First-principles data

r²SCAN+rVV10 run on CsCdP [P2_13] finished: unit cell volume = 369.2 Å³, number of formula units Z = 4
PET-MAD-S 1.6 (machine-learned potential) run on TaWAl2N4 [P3m1] finished: conventional cell volume (Z = 2) = 182.5 Å³, volume per atom = 11.41 Å³
optB88-vdW run on Sr2Ca2Cd2P2BiSb [Cm] finished: cell volume V (20 atoms) = 587.6 Å³
PET-OMat-S (machine-learned potential) run on SrMnSi [P4/nmm] (remark: doubtful: it relaxed to a cell whose proportions differ from the given one's by over 8%) finished: unit cell volume (6 atoms) = 140.5 Å³
PET-MAD-S 1.6+D3(BJ) (machine-learned potential) run on Sr2MgP2 [Cmc2_1] finished: unit cell volume (20 atoms) = 528.1 Å³
GGA-PBEsol run on SrSn2 [R-3m] finished: cell volume V (hexagonal axes, 18 atoms) = 589.0 Å³
r²SCAN run on MgRhP [Pnma] finished: unit-cell volume (12 atoms) = 176.9 Å³
r²SCAN run on MgCo2 [Fd-3m] finished: volume of the unit cell (Z = 8) = 317.0 Å³